First-principles data

Ba2F8TlY in I-4m2, #119 / r2SCAN meta-GGA / mean electron effective mass: 1.40 electron masses
Ba2FNiO3 in P4/nmm, #129 / DFT-LDA (remark: doubtful: it includes the strain energy of another functional's geometry) / formation energy: -2.67 eV per atom
Al2AsIn3N4 in Imm2, #44, (001) in-plane biaxial strain of +0.8% / DFT (PBEsol) / volume: 15.4 Å³ per atom
F6HfLiRb in P312, #149, with the lattice vectors of RbLiTiF6 / r²SCANh / computed band gap: 9.47 eV
β-I2Pt / r²SCAN+rVV10 / formation energy: -0.17 eV per atom [expt.: I2Pt (phase not stated): formation enthalpy = -17 kJ/mol, or -0.0587 eV/atom (298.15 K)]
NiSb2O4 in P42/mbc, at 600 K / r²SCAN+U / cubic forces at classical thermal displacements percent of harmonic: 23 / four phonon percent of heat carrying phonons scattering: 31 / tunnelling percent of conductivity: 27
C6Fe21Mo2 in Fm-3m, #225 / r2SCAN meta-GGA / largest atomic moment: 2.91 μB / magnetisation: 1.74 T / size of the spin polarisation at Fermi level: 75 % / lead of parallel spins over the best other order: 38 meV per magnetic atom
Si36.36N18.18O45.45 glass (at.%), interstitial Ni atom / HSE06 hybrid DFT (remark: this method missed its lab check in oxides; a learned potential made the glass; HSE06 spreads holes too much in silica; often inside a band) / standard deviation over sites of the vertical level above valence band (charge +1 to +2): 0.36 eV
α-Fe5LiO8, for T = 300 K / r²SCAN+U / frequency below which heat is carried in 100 nm grains (50%): 77 cm-1 / frequency below which heat is carried in 100 nm grains (90%): 155 cm-1
GePtS in Pca2_1, #29 / a search for surface states (r²SCAN) / computed semilocal surface band gap: 0.67 eV
TiPt4In in Cmcm / r2SCAN meta-GGA / computed band gap with spin-orbit coupling: 0.00 eV
As2P in P1, #1 / r2SCAN meta-GGA / cohesive energy: 2.98 eV/atom / density: 4.31 g/cm³
CaGaIrZn in Cmc2_1, #36 / r2SCAN meta-GGA / width of hyperbolic range: 0.00 eV / mean interband ε2 from 800 to 2500 nm: 35
AlMn3Sn2 in Cmmm, #65 / r2SCAN meta-GGA (remark: not the ground state; doubtful: two programs disagree under PBEsol) / spin polarisation near the Fermi level: -37.74 %
Fd-3m PrMg2(111) on Pn-3m Cu2O(111) / r²SCAN+rVV10 with HSE06 band edges (remark: this method failed a lab check: a barrier's change between two metals on one substrate; 4f levels left out) / electron barrier: 0.33 eV / hole barrier: 1.62 eV
enargite AsCu3S4(110) surface, CuS termination above CuS and CuS / r2SCAN meta-GGA / surface energy: 0.26 J/m²
Rb2NaAl6F21 in C2, Ba on Rb's site, in the growth that favours it most / r²SCAN with HSE06 band edges (remark: further charges may be stable; By its imaginary polar vibration the perfect crystal would distort at 0 K, and these numbers are for the undistorted form) / formation energy with Fermi level at valence band top (charge +1): -6.37 eV / formation energy with Fermi level at valence band top (charge 0): 1.94 eV
As2Cs2GaLi in Ibam, #72 / r²SCAN+rVV10 shifted to the HSE06 gap / refractive index at 589 nm (along a): 3.21 / refractive index at 589 nm (along b): 2.94 / refractive index at 589 nm (along c): 3.40
GaLiSe2 in Pna2_1, #33 / BEEF-vdW / formation energy: -0.93 eV per atom
B2Cd2O5 in P-1, #2 / HSE06 hybrid DFT / formation energy: -1.94 eV per atom
Hf0.62Si0.38O0.8N0.8 glass / r²SCAN+rVV10 (remark: a learned potential made the glass) / electronic dielectric constant: 4.74 / static dielectric constant: 15.7
hexagonal perovskite Ba5Nb4O15 / r2SCAN meta-GGA / thermal expansion at 300 K (a): 12.5 ppm/K / thermal expansion at 300 K (b): 12.5 ppm/K / thermal expansion at 300 K (c): 13.7 ppm/K
LiSe2Y in I4_1/amd, #141 / DFT (PBEsol) / volume: 22.4 Å³ per atom
Cu2TiTe3 in C2/m, (010) surface, ending in Cu2TiTe3 over Cu2TiTe3 / r2SCAN meta-GGA / surface energy: 0.44 J/m²